r2SCAN meta-GGA predicts that intermetallic Ca5PdCu4 (P4/mmm, #123) has a volume of the conventional unit cell (Z = 1) of 219.9 Å³ and a volume per atom of 21.99 Å³.
r2SCAN meta-GGA predicts that Co2MnO5(OH) (P1) has a volume of the conventional unit cell of 96.10 Å³, a number of formula units Z of 1 and a volume per atom of 9.610 Å³.
r2SCAN meta-GGA predicts that intermetallic MnCo3Al4 (P4/mmm, #123) has a cell volume V (8 atoms) of 95.92 Å³.
DFT (PBEsol) gives AlB2-type WB2 (P6/mmm, #191) a cell volume V (Z = 1) of 26.04 Å³ and a volume per atom of 8.680 Å³.
HISS gives scandium manganese lead silicide (Sc2Mn2PbSi) (Imma, #74) a cell volume (Z = 4) of 484.2 Å³.
r2SCAN+rVV10 predicts that C17H19ClN2S (Pc, #7) has a cell volume V (Z = 2) of 776.8 Å³.
DFT (PBEsol) gives Sn3Pb3S2Te4 (P4mm, #99) a cell volume V of 359.5 Å³ and a number of atoms in the cell of 12.
HSE06 hybrid DFT gives intermetallic VWIrPt (Pmmm, #47) a cell volume V (Z = 1) of 57.04 Å³ and a volume per atom of 14.26 Å³.
r2SCAN meta-GGA predicts that potassium tungsten nitride (K3W2N5) (I41, #80) has a cell volume (Z = 8) of 1564 Å³.
r2SCAN meta-GGA gives Mg2Sn3O8 (P63mc) a cell volume (26 atoms) of 315.1 Å³.
rigid-ion Morse (force field) predicts that SnSiGe2O8 (P-1) has a conventional cell volume of 116.7 Å³ and a number of formula units Z of 1.
HSE06+D3 gives CS2 (Cmce, #64) a unit cell volume of 354.1 Å³ and a number of formula units Z of 4.
r2SCAN meta-GGA gives platinum telluride (Pt3Te2) (Cmcm, #63) a volume of the conventional unit cell (20 atoms) of 406.0 Å³.
DFT (PBEsol) predicts that Ni2GeSi (Pmc21, #26) has a volume of the conventional unit cell of 99.98 Å³, a number of formula units Z of 2 and a volume per atom of 12.50 Å³.
r2SCAN meta-GGA gives Ti3CN2 (P63/mmc, #194) a unit-cell volume (Z = 2) of 118.1 Å³.
DFT-LDA gives InSbSe2Te (R3m) a volume of the unit cell (hexagonal axes) of 398.4 Å³ and a number of atoms in the cell of 15.